Computed values

Crystal; Space group; Method; Result
Sr8ZnIn2; C2/m; r2SCAN; unit cell volume (22 atoms) 896.3 Å³
AgPS3; C2/m, no. 12; HSEsol; unit cell volume (20 atoms) 429.4 Å³
SiZr2N; Immm, no. 71; MACE-MPA-0 (machine-learned potential); cell volume (Z = 2) 125.3 Å³
paramelaconite (Cu4O3); -; r2SCAN+U; "unit cell volume (Z = 4) 333.2 Å³; volume per atom 11.90 Å³"
Na3LiC4O8; P1, no. 1; r2SCAN+rVV10; "cell volume V 174.1 Å³; number of formula units Z 1; volume per atom 10.88 Å³"
SnCa6Sr6Si5; P-6, no. 174; PBEsol; "volume of the unit cell 542.0 Å³; number of atoms in the cell 18"
NiCoZrHf; Amm2, no. 38; PET-OMat-S (machine-learned potential); unit cell volume (Z = 2) 129.7 Å³
Al2InN2As; P3m1, no. 156; r2SCAN+D3(BJ); "volume of the conventional unit cell 93.91 Å³; number of formula units Z 1"
CaPd3Zn2; P6/mmm; PBEsol; "cell volume V 103.7 Å³; number of atoms in the cell 6"
RuV2; P-3m1, no. 164; PBEsol; unit-cell volume (6 atoms) 77.74 Å³
HgCu2SiS2Se2; Fmm2, no. 42; r2SCAN0; "unit cell volume (32 atoms) 663.4 Å³; volume per atom 20.73 Å³"
Cu2LiBa; R3m, no. 160; SevenNet-l3i5 (machine-learned potential); "unit-cell volume (hexagonal axes) 283.3 Å³; number of formula units Z 3"
Al2BAs3; I-4m2; RPBE; unit cell volume (12 atoms) 247.4 Å³
zinc hydroxyfluoride; Pmn21, no. 31; r2SCAN; "cell volume 72.08 Å³; number of formula units Z 2"
CuBa2TeO6; I4/mmm, no. 139; r2SCAN+U; "volume of the conventional unit cell 272.4 Å³; number of formula units Z 2"
SnSc2GeSb2Te8; C222, no. 21; PET-OMat-S (machine-learned potential); "conventional cell volume 889.9 Å³; number of formula units Z 2"
Ga13Co4; C2/m, no. 12; r2SCAN; "cell volume V 1460 Å³; number of atoms in the cell 102"
PbIn4Sr3; Cmcm, no. 63; r2SCAN+rVV10; "cell volume V 992.6 Å³; number of formula units Z 4"
cadmium telluromolybdate; P-421m, no. 113; vdW-DF-cx; "unit cell volume 250.6 Å³; number of formula units Z 2; volume per atom 13.92 Å³"
GaSiO3; P-31m, no. 162; r2SCAN; "unit cell volume 114.8 Å³; number of atoms in the cell 10"
AlCuPdZr; P63mc, no. 186; r2SCAN; "unit cell volume (8 atoms) 130.2 Å³; volume per atom 16.28 Å³"
Fe8V4La; I4/mmm, no. 139; r2SCAN; "cell volume V 364.3 Å³; number of formula units Z 2"
AuMg2; Pnma, no. 62; r2SCAN; cell volume V (Z = 4) 227.9 Å³
copper dialuminide; I4/mmm, no. 139; HISS; "cell volume V 86.79 Å³; number of atoms in the cell 6"
Ga3AlPt4Ge4; P-43m, no. 215; HSE06; "cell volume (12 atoms) 211.2 Å³; volume per atom 17.60 Å³"
BiGaCdSe; R3m, no. 160; r2SCAN; "unit cell volume (hexagonal axes) 365.3 Å³; number of atoms in the cell 12"
Na6CTe; P-6m2, no. 187; optB88-vdW; "cell volume V 202.7 Å³; number of formula units Z 1"
Sc5InN6; P2/m; PBE; cell volume V (12 atoms) 140.9 Å³
Pb3SSeTe; C2/m; PBEsol; "unit cell volume 696.6 Å³; number of formula units Z 4"
CoNa2H5; Fmm2, no. 42; r2SCAN; conventional cell volume (32 atoms) 358.4 Å³
GaInAsSb; P3m1, no. 156; LAK; volume of the unit cell (4 atoms) 121.5 Å³
SnZnS2; C2/m, no. 12; HSE06; "cell volume 334.2 Å³; number of atoms in the cell 16"